According to HSE06+D3, GaMgAgTe3 (space group Cm, #8) has a unit cell volume (Z = 2) of 362.5 Å³ and a volume per atom of 30.21 Å³.
At the Stillinger-Weber (force field) level, Hg4Zn3STe6 (space group Cm, #8) shows a unit cell volume of 836.1 Å³ and a number of formula units Z of 2.